Computed values

Crystal  Symmetry  Functional  Theoretical E_onset − Eg [eV]  Direct absorption onset at α = 10 μm⁻¹ [eV]  Optical absorption coefficient for vertical transitions at a wavelength of 589 nm [per μm]  Ideal solar cell efficiency for a 0.5 μm thick absorber with direct absorption only [%]
CdAl₄As₄S  No. 160  r2SCAN shifted to the HSE06 gap  0.30  3.55  0.00  10.9
NiIn₂PuO₈  No. 12  r2SCAN+U shifted to the HSE06 gap  0.45  2.29  0.42  17.0
Li4NiTaO6  C2  r2SCAN+U shifted to the HSE06 gap  0.25  3.24  0.00  6.4
MgGe₂Se₃  No. 71  r2SCAN shifted to the HSE06 gap  0.17  1.51  49  25.2
Ca2FeIrO6  P21/c  r2SCAN+U shifted to the HSE06 gap  0.12  1.45  32  29.1
Cu₂ZnSiTeS₃  No. 8  r2SCAN shifted to the HSE06 gap  0.30  3.15  0.73  17.4
Cs2Rb2TeSe  P4mm  r2SCAN+rVV10 shifted to the HSE06 gap  0.41  3.53  0.00  3.5
Gd2H4Te  R-3m  r2SCAN shifted to the HSE06 gap  0.46  2.54  0.00  11.6
ScUS₃  No. 63  r2SCAN shifted to the HSE06 gap  0.06  0.32  9.5  0.6
Mn₆O₇F₅  No. 1  r2SCAN+U shifted to the HSE06 gap  0.16  2.93  0.00  16.9
AgIn₅Se₈  No. 5  r2SCAN+rVV10 shifted to the HSE06 gap  0.17  2.60  2.9  26.9
K₃LaU₂Te₆  No. 12  r2SCAN+rVV10 shifted to the HSE06 gap  0.02  1.60  12  32.4